Computed values

MgCu2GeTe2Se2 [Fmm2] / r2SCAN meta-GGA / unit-cell volume (32 atoms) 812.7 Å³